Simulation summary

DFT-r2SCAN gives Sc3GeTe2 (Fddd) an electron occupation of the 5s subshell per tellurium atom of 1.7, an occupied Te 5s band center relative to the Fermi level of -12.47 eV, an electron occupation of the 5p subshell per tellurium atom of 4.7 and an occupied Te 5p band center relative to the Fermi level of -4.11 eV.
r2SCAN+rVV10 gives C12H20N4O2 (P-1) an electron occupation of the 2p subshell per nitrogen atom of 3.4 and a centroid of the occupied N 2p PDOS (E_VBM = 0) of -5.17 eV.
r2SCAN+U predicts that Ca2MnTiO6 (I4/m) has an electron occupation of the 3d subshell per manganese atom of 4.8, a centroid of the occupied Mn 3d PDOS (E_VBM = 0) of -3.91 eV, an electron occupation of the 3d subshell per titanium atom of 2.0, a centroid of the occupied Ti 3d PDOS (E_VBM = 0) of -3.36 eV, an electron occupation of the 2p subshell per oxygen atom of 5.1 and a centroid of the occupied O 2p PDOS (E_VBM = 0) of -2.32 eV.
r2SCAN+rVV10 predicts that Ba2TeS (Pmmn) has an electron occupation of the 3p subshell per sulfur atom of 5.5 and a centroid of the occupied S 3p PDOS (E_VBM = 0) of -1.43 eV.
DFT-r2SCAN predicts that FePdCu (P21/m) has an electron occupation of the 3d subshell per iron atom of 6.6, an occupied Fe 3d band center relative to the Fermi level of -3.14 eV, an electron occupation of the 4d subshell per palladium atom of 9.4, an occupied Pd 4d band center relative to the Fermi level of -3.45 eV, an electron occupation of the 3d subshell per copper atom of 9.7 and an occupied Cu 3d band center relative to the Fermi level of -2.85 eV.
DFT-r2SCAN predicts that AgIr2O6 (P-31m) has an electron occupation of the 4d subshell per silver atom of 9.6, an occupied Ag 4d band center relative to the Fermi level of -2.72 eV, an electron occupation of the 5d subshell per iridium atom of 6.4, an occupied Ir 5d band center relative to the Fermi level of -4.45 eV, an electron occupation of the 2p subshell per oxygen atom of 4.8 and an occupied O 2p band center relative to the Fermi level of -4.45 eV.
r2SCAN+rVV10 predicts that C32H30Mn2N2O10 (P-1) has an electron occupation of the 2p subshell per carbon atom of 2.6, a centroid of the occupied C 2p PDOS (E_VBM = 0) of -6.11 eV, an electron occupation of the 2p subshell per oxygen atom of 4.8 and a centroid of the occupied O 2p PDOS (E_VBM = 0) of -5.01 eV.
DFT-r2SCAN predicts that corundum-type In2O3 (R-3c) has an electron occupation of the 5s subshell per indium atom of 0.5, a centroid of the occupied In 5s PDOS (E_VBM = 0) of -4.33 eV, an electron occupation of the 5p subshell per indium atom of 0.7, a centroid of the occupied In 5p PDOS (E_VBM = 0) of -2.62 eV, an electron occupation of the 2p subshell per oxygen atom of 4.9 and a centroid of the occupied O 2p PDOS (E_VBM = 0) of -1.70 eV.
r2SCAN+rVV10 gives FeTaTe5 (Cmcm) an electron occupation of the 3d subshell per iron atom of 6.8, an occupied Fe 3d band center relative to the Fermi level of -2.50 eV, an electron occupation of the 5d subshell per tantalum atom of 4.1, an occupied Ta 5d band center relative to the Fermi level of -2.77 eV, an electron occupation of the 5s subshell per tellurium atom of 1.9 and an occupied Te 5s band center relative to the Fermi level of -11.39 eV.
r2SCAN+rVV10 predicts that NaInTe (Cmcm) has an electron occupation of the 5s subshell per indium atom of 1.2, a centroid of the occupied In 5s PDOS (E_VBM = 0) of -6.12 eV, an electron occupation of the 5p subshell per indium atom of 1.9, an electron occupation of the 5s subshell per tellurium atom of 1.7, a centroid of the occupied Te 5s PDOS (E_VBM = 0) of -11.67 eV and an electron occupation of the 5p subshell per tellurium atom of 4.8.
DFT-r2SCAN gives ZrRuIrSn (I-4m2) an electron occupation of the 5s subshell per tin atom of 1.3, an occupied Sn 5s band center relative to the Fermi level of -8.94 eV, an electron occupation of the 5p subshell per tin atom of 2.7 and an occupied Sn 5p band center relative to the Fermi level of -4.39 eV.
DFT-r2SCAN gives In3GaN4 (Cm) an electron occupation of the 4p subshell per gallium atom of 1.0, a centroid of the occupied Ga 4p PDOS (E_VBM = 0) of -3.28 eV, an electron occupation of the 2p subshell per nitrogen atom of 4.2 and a centroid of the occupied N 2p PDOS (E_VBM = 0) of -2.45 eV.